DFT results

| Crystal | Space group | System | Theory | Result | experiment |
|---|---|---|---|---|---|
| Zn5La6Ca | Cmmm | - | r2SCAN meta-GGA | states at the Fermi level 0.85 per eV per atom | - |
| CoMnB | Pmma | - | r2SCAN meta-GGA | magnetisation 1.65 T; spin polarisation at Fermi level 37 % | - |
| alpha-Zn3P2 | P42/nmc | -2% biaxial strain in the (001) plane | GW (G0W0 from r2SCAN) | computed smallest direct gap 0.856 eV | unstrained Zn3P2 (P42/nmc): band gap 1.5 eV |
| fluorite-type UN2 | - | p-type carriers | HSE06 with spin–orbit coupling | Seebeck coefficient at 300 K (doping 1e+18 per cm³) 694 μV/K; Seebeck coefficient at 300 K (doping 1e+19 per cm³) 496 μV/K; Seebeck coefficient at 300 K (doping 1e+20 per cm³) 300 μV/K; Seebeck coefficient at 300 K (doping 1e+21 per cm³) 126 μV/K | - |
| ZrIrHg | Cmcm | - | DFT-LDA | bulk modulus 185 GPa | - |
| Ca2AgZnF8 | P-1 | - | r2SCAN meta-GGA | gap slope with pressure 4.2 meV/GPa; computed gap slope with log volume -0.28 eV; computed least direct gap slope with log volume 2.45 eV; log moment slope with log volume 0.09; hydrostatic bulk modulus 66.1 GPa | - |
| CaGe5Br12 | C2/m | - | r2SCAN+rVV10 | mean Bader charge (Ca) 1.54 e; mean Bader charge (Ge) 1.00 e; mean Bader charge (Br) -0.54 e | - |
| AuMgRbTe2 | Cmme | - | r2SCAN+rVV10 | volume 33.3 Å³ per atom | - |